First-principles data

ordered CdS₀.₂Te₀.₆Se₀.₂ (space group P1, no. 1) | PET-OMAD-S (machine-learned potential) | unit-cell volume 308.5 Å³ | number of atoms in the cell 10